Calculated properties

We ran HSE06, with r2SCAN's spin-orbit correction on As16S17 (P1, no. 1) (wavelength: 355, thickness: 2000, diameter: 50, bias: 3, gap: HSE06, bands: semilocal) and found that its computed photodiode E_g is 2.32 eV.
When stibnite Sb2S3 (Pnma) is calculated with HSE06, with r2SCAN's spin-orbit correction, the computed photodiode E_g is 1.76 eV.
We ran HSE06, with r2SCAN's spin-orbit correction on BiSeCl (Pnma) and found that its computed photodiode E_g is 1.50 eV.